At the r²SCAN level, BaCd3Sn4P8 (#81) shows a conventional cell volume of 439.4 Å³ and a number of formula units Z of 1.

At the MACE-MPA-0 (machine-learned potential) level, La4SnPTe2 (#10) shows a unit-cell volume (Z = 1) of 264.3 Å³ and a volume per atom of 33.04 Å³.

At the r²SCAN level, Cr2V3Se6 (R3) shows a volume of the conventional unit cell (hexagonal axes) of 635.6 Å³ and a number of atoms in the cell of 33.

According to r²SCAN, alpha-Na2CO3 has a unit cell volume of 143.7 Å³ and a number of atoms in the cell of 12.